First-principles data

Formula	Space group	System	Theory	Remark	Result
GeSiAsP	P3m1, #156	at 600 kelvin	r2SCAN+rVV10	-	frequency below which heat is carried (50%) 70 cm-1; frequency below which heat is carried (90%) 161 cm-1
Rb2NaRhH6	P-3m1, #164	-	r2SCAN	-	hole mass (in the ab plane) 30 m_e
Na2ThP2	P-3m1, #164	-	PET-OMat-S+D3(BJ) (machine-learned potential)	-	bulk modulus 55 GPa
indium tribromide	R-3, #148	Mg dopant on an In site, defect formation energy minimized over growth conditions	r2SCAN+rVV10 with HSE06 band edges	further charges may be stable	formation energy with Fermi level at valence band top (charge 0) 1.56 eV; formation energy with Fermi level at valence band top (charge -1) 2.98 eV
Cu6Se2S	C2/m, #12	-	r2SCAN	-	colour CIELAB (L*) 71; colour CIELAB (a*) -5; colour CIELAB (b*) 4; colour CIELAB (C*) 7
CaLaRhGe2	C2/m, #12	-	r2SCAN	-	elastic constant (C44) 45.3 GPa; elastic constant (C55) 42.3 GPa; elastic constant (C66) 21.3 GPa; elastic constant (C15) -2.8 GPa; elastic constant (C25) -10.0 GPa; elastic constant (C35) -15.6 GPa
K2EuSi4O10	P-1, #2	-	r2SCAN	-	electrons per atom (filled shells, K 3p) 6.0; band centre from the valence band top (filled shells, K 3p) -16.10 eV; electrons per atom (filled shells, Eu 5d) 0.8; band centre from the valence band top (filled shells, Eu 5d) -6.60 eV; electrons per atom (filled shells, Eu 4f) 6.9; band centre from the valence band top (filled shells, Eu 4f) -0.16 eV
amorphous 57Ga2O3·43In2O3	-	-	r2SCAN+rVV10	a learned potential made the glass; this method failed its lab check; its conductivities tend to be low	Allen-Feldman thermal conductivity (600 K) 0.936 W/(m K)
NbPd2Cu	I4/mmm, #139	-	r2SCAN	-	absorption of a small sphere in water (400 to 700 nm) 9.1 μm²/μm³; absorption of a small sphere in water (700 to 1350 nm) 4.0 μm²/μm³
ZnAl2Te2Se2	P1, #1	-	r2SCAN+rVV10 and r2SCAN	signs depend on the cell's orientation	piezoelectric stress coefficient (e11) -0.03 C/m²; piezoelectric stress coefficient (e12) -0.03 C/m²; piezoelectric stress coefficient (e13) -0.04 C/m²; piezoelectric stress coefficient (e14) 0.07 C/m²; piezoelectric stress coefficient (e15) -0.02 C/m²; piezoelectric stress coefficient (e16) 0.00 C/m²
silicon sesquitelluride	P-31m, #162	-	the bands' velocities (r2SCAN, with PBEsol's spin-orbit correction)	-	plasma energy in r2SCAN, with any correction for spin-orbit coupling 2.24 eV
SbSeCl	P21/m, #11	2D sheet, 3 monolayers	PET-OMat-S+D3(BJ) (machine-learned potential)	-	cleavage energy 0.25 J/m²